Computed values

compound & symmetry & method & result \\
\hline
intermetallic HfPdNiAl & P6$_3$mc, no. 186 & SOGGA & electronic density of states near the Fermi level (within about 0.2 eV) 0.587 states/eV per atom \\
La$_4$N$_2$Te$_3$ & C2/m, no. 12 & r2SCAN+rVV10 & hole mass along the b-axis 0.74 m_e; hole effective mass at 10° from the c* axis 0.87 m_e; effective hole mass along a direction 10° from the a axis 1.9 m_e \\